Simulation summary

At the r2SCAN with HSE06 band edges level, a v_Ca center in Ca3In2Si3O12 garnet (remark: further charges may be stable) shows a number of unpaired spins in charge state -1 of 1 and a number of unpaired spins in charge state -2 of 0.00. At the r2SCAN with HSE06 band edges level, a H_i center in Mg3ZnO4 (No. 221) shows a number of unpaired spins in charge state +1 of 0.00, a number of unpaired spins in charge state 0 of 1 and a number of unpaired spins in charge state -1 of 0.00. At the r2SCAN+rVV10 with HSE06 band edges level, a Se_i center in MgZnSe2 (No. 122) shows a number of unpaired spins in charge state +2 of 0.00, a number of unpaired spins in charge state +1 of 1, a number of unpaired spins in charge state 0 of 0.00 and a number of unpaired spins in charge state -1 of 1. According to r2SCAN with HSE06 band edges, Ni on Rh's site in Sr2RhSbO6 (P21/c) (remark: further charges may be stable) has a number of unpaired spins in charge state -1 of 2. At the r2SCAN with HSE06 band edges level, a v_Cd center in CdSiAsP (No. 9) shows a number of unpaired spins in charge state +2 of 0.00, a number of unpaired spins in charge state 0 of 0.00, a number of unpaired spins in charge state -1 of 1 and a number of unpaired spins in charge state -2 of 0.00. At the r2SCAN+rVV10 with HSE06 band edges level, a S_As center in anorpiment (As2S3) (No. 2) (Wyckoff 2i, at 0.19 0.83 0.16 in direct coordinates) shows a number of unpaired spins in charge state +1 of 0.00, a number of unpaired spins in charge state 0 of 1 and a number of unpaired spins in charge state -1 of 0.00. According to r2SCAN with HSE06 band edges, a v_Rh center in ZnRh2Se4 (No. 227) has a number of unpaired spins in charge state -1 of 0.00 and a number of unpaired spins in charge state -2 of 1. At the r2SCAN with HSE06 band edges level, a v_Ge center in BaGe4O9 (No. 150) (Wyckoff position 6g (0.15, 0.66, 0.59)) shows a number of unpaired spins in charge state +3 of 1, a number of unpaired spins in charge state +2 of 0.00, a number of unpaired spins in charge state +1 of 1, a number of unpaired spins in charge state 0 of 0.00 and a number of unpaired spins in charge state -2 of 0.00. At the r2SCAN with HSE06 band edges level, a v_Ba center in BaZrO3 (No. 167) shows a number of unpaired spins in charge state -1 of 1 and a number of unpaired spins in charge state -2 of 0.00. At the r2SCAN with HSE06 band edges level, an Al_Hf center in Na2HfSi2O7 (No. 2) (remark: further charges may be stable) shows a number of unpaired spins in charge state 0 of 1 and a number of unpaired spins in charge state -1 of 0.00. According to r2SCAN with HSE06 band edges, a v_Na center in RbNa2BO3 (No. 59) (remark: further charges may be stable) has a number of unpaired spins in charge state 0 of 1 and a number of unpaired spins in charge state -1 of 0.00. At the r2SCAN with HSE06 band edges level, a Zr_i center in Zr3O3N2 (No. 8) (remark: further charges may be stable) shows a number of unpaired spins in charge state +4 of 0.00, a number of unpaired spins in charge state +3 of 1 and a number of unpaired spins in charge state +2 of 0.00. At the r2SCAN with HSE06 band edges level, In on Cd's site in CdZn4Se4S (Imm2) (remark: further charges may be stable) shows a number of unpaired spins in charge state +1 of 0.00 and a number of unpaired spins in charge state 0 of 1. According to r2SCAN with HSE06 band edges, Si vacancy in stannite Cu2ZnSiS4 (I-42m) has a number of unpaired spins in charge state +2 of 0.00, a number of unpaired spins in charge state 0 of 0.00, a number of unpaired spins in charge state -3 of 1 and a number of unpaired spins in charge state -4 of 0.00. At the r2SCAN+rVV10 with HSE06 band edges level, a Eu_Ba center in Ba2MgBi2 (No. 36) (site at 0 0.03 0, multiplicity 4, Wyckoff letter a) (remark: further charges may be stable) shows a number of unpaired spins in charge state 0 of 7. According to r2SCAN+rVV10 with HSE06 band edges, a P_Ga center in In7GaP8 (No. 216) (remark: further charges may be stable) has a number of unpaired spins in charge state +2 of 0.00, a number of unpaired spins in charge state +1 of 1 and a number of unpaired spins in charge state 0 of 0.00.